Simulation summary

- monoclinic Ni4Pt3Zn (No. 5): r2SCAN meta-GGA Fermi-level density of states 0.99 per eV per atom
- orthorhombic Al3Sc7 (No. 71): r2SCAN meta-GGA Fermi-level density of states 0.83 per eV per atom
- tetragonal Cu3InTe4 (No. 115): r2SCAN+rVV10 Fermi-level density of states 0.44 per eV per atom
- hexagonal Co3GeU2 (No. 194): r2SCAN meta-GGA Fermi-level density of states 0.99 per eV per atom
- rhombohedral As3Sb4 (No. 166): r2SCAN+rVV10 Fermi-level density of states 0.11 per eV per atom
- La2Rh4PdAs3 (P-4m2): r2SCAN meta-GGA Fermi-level density of states 0.47 per eV per atom
- monoclinic Cu2Te3Zn (No. 9): r2SCAN+rVV10 Fermi-level density of states 0.62 per eV per atom
- monoclinic Ca2Ga3Ni2 (No. 12): r2SCAN meta-GGA Fermi-level density of states 0.37 per eV per atom